First-principles data

PbZrO3(100) covered by Pd20Te7(01-12)
functional: r²SCAN+rVV10
shortest interfacial contact distance: 2.16 angstrom
interface dipole Δ: 0.778 eV

Fm-3m LaS(100) on F-43m BN(100)
functional: r²SCAN+rVV10
shortest interfacial contact distance: 2.29 angstrom
interface dipole Δ: -4.77 eV